Computed values

hafnium pyroarsenate (C2); DFT (r2SCAN); decomposition energy (negative if stable) 8 meV/atom
MnVO4 (I41md); r²SCAN+U; decomposition energy (negative if stable) 33 meV/atom
BaIr2O5 (P-1); DFT (r2SCAN); decomposition energy (negative if stable) 57 meV/atom
Zr3Ta8C7 (P-3m1); DFT (r2SCAN); decomposition energy (negative if stable) 15 meV/atom; E_coh per atom 8.23 eV atom⁻¹; electronic density of states at the Fermi level N(EF) 0.22 per eV per atom
HgZrS2 (P-1); rev-vdW-DF2 (remark: with spin-orbit coupling); decomposition energy (negative if stable) 37 meV/atom
MgGeO2(OH)2 (Cm); HSE06+D3; decomposition energy (negative if stable) 38 meV/atom
Ni4MnRe2As4TeO26 (P3); r²SCAN+U+rVV10; decomposition energy (negative if stable) 21 meV/atom
LaBiTe (Pnma); r²SCAN+rVV10 (remark: with spin-orbit coupling); decomposition energy (negative if stable) 55 meV/atom